Simulation summary

Task: estimate the r2SCAN result for Ta4Nb3Co6 [R-3m].
Answer: formation energy -0.10 eV/atom